First-principles data

Task: estimate the r2SCAN result for orthorhombic Sr-Ni-Zn compound Sr2NiZn3 (Pmm2).
Answer: average QTAIM atomic volume of Sr 20.6 Å³, average QTAIM atomic volume of Ni 24.4 Å³ and average QTAIM atomic volume of Zn 25.7 Å³